When MgMnCu4 (space group F-43m) is calculated with DFT (r2SCAN), the Mg-site Vzz is 0.00 ×10²¹ V/m², the Mn-site Vzz is 0.00 ×10²¹ V/m², the Cu-site Vzz is -5.28 ×10²¹ V/m², the EFG asymmetry parameter η at the Cu site is 0.00, the absolute value of eQV_zz/h at the copper nucleus is 28.1 MHz and the highest-frequency Cu NQR line is 14.0 MHz. We ran hybrid DFT (HSE06) on ZrTeSe (space group C2/m) and found that its theoretical energy gap is 0.2 eV. We ran HISS on Co2SbAsS2 (space group P2_1) (remark: without LO-TO splitting) and found that its top zone-centre optical mode is 422 cm^-1. When ZrTi5O3 (space group P31m) is calculated with AM05, the DOS near EF (about ±0.2 eV) is 0.356 states/eV per atom. When KLiZn3O4 (space group Cm) is calculated with DFT (r2SCAN), the volume is 12 Å³/atom. When CuGaTeSe (space group I2_12_12_1) is calculated with r2SCAN+rVV10, the enthalpy of formation is -0.4 eV atom⁻¹. When BaAu4Al4 (space group I4/m) is calculated with DFT (r2SCAN), the absolute value of eQV_zz/h at the aluminum nucleus is 4.76 MHz and the highest-frequency Al NQR line is 1.29 MHz. When C34H28N4 (space group C2/m) (external pressure of 3 GPa) is calculated with SCC-DFTB+LJ (tight binding), the theoretical minimum direct energy gap is 1.917 eV.